crystal & symmetry & system & functional & E − E_FM (FM-initialized reference) [meV per Mn atom] \\
\hline
Mg2MnCl6 & C2/m & no spin & r²SCAN+rVV10 & 3251 \\